Fe2 Ge2 Mg2 N1 (space group C2/m), +1% equibiaxial strain in (010) by PBEsol+DMFT => electronic heat capacity coefficient γ 13.377 mJ/(mol K²)
Mn5 Ti4 W1 (space group P4/mmm) by PBEsol+DMFT => electronic heat capacity coefficient γ 29.23 mJ/(mol K²)
diiron phosphide (Fe2P) (space group I4/mcm) by PBEsol+DMFT => electronic heat capacity coefficient γ 41.16 mJ/(mol K²)
TiZrBi (space group P4/nmm), on the lattice of ScZrBi by PBEsol+DMFT => electronic heat capacity coefficient γ 20.448 mJ/(mol K²)
ScFe2Ga4 (space group I4/mmm), at 8 GPa by PBEsol+DMFT => electronic heat capacity coefficient γ 87.08 mJ/(mol K²)
CoNiZnGe (space group F-43m), (110) surface, 8.1 Å film by PBEsol+DMFT => electronic heat capacity coefficient γ 8.956 mJ/(mol K²)
Cu1 Ga1 Ni1 Rh1 (1 1 0) surface (space group F-43m), 4.1 Å slab by PBEsol+DMFT => electronic heat capacity coefficient γ 6.904 mJ/(mol K²)
Bi2 Nb6 Zn1 (space group P-62m) by PBEsol+DMFT => electronic heat capacity coefficient γ 23.211 mJ/(mol K²)
C4 Cr1 Hf1 Zr2 (space group C2/m), cell parameters taken from HfTi2CrC4 by PBEsol+DMFT => electronic heat capacity coefficient γ 17.360 mJ/(mol K²)
Au1 Ti7 (space group P4/mmm) by PBEsol+DMFT => electronic heat capacity coefficient γ 46.608 mJ/(mol K²)
NbW3 (space group P42/mmc) by PBEsol+DMFT => electronic heat capacity coefficient γ 6.680 mJ/(mol K²)
Al1 Ir1 Rh1 (space group Fmmm) by PBEsol+DMFT => electronic heat capacity coefficient γ 4.113 mJ/(mol K²)
sodium titanium disulfide (NaTiS2) (space group P-3m1), at a pressure of 15 GPa by PBEsol+DMFT => electronic heat capacity coefficient γ 6.460 mJ/(mol K²)
As1 La2 N2 Ni4 P1 (space group Amm2) by PBEsol+DMFT => electronic heat capacity coefficient γ 20.49 mJ/(mol K²)
Mo1 Si6 Ta1 Zr1 (space group P2) by PBEsol+DMFT => electronic heat capacity coefficient γ 7.209 mJ/(mol K²)
molybdenum diarsenide (MoAs2) (space group C2/m), C2/m symmetry prior to optimization by PBEsol+DMFT => electronic heat capacity coefficient γ 2.682 mJ/(mol K²)